Crystal, Symmetry, System, Theory, Remark, ΔBE (initial-state contribution) [eV]
Ba₂CuO₃, "Immm, No. 71", "Cu 2p XPS peak, reference: copper, in space group 225", r²SCAN, "Divalent Cu's line probably comes out about 2 eV too low, so even the shift's sign may be wrong", 0.12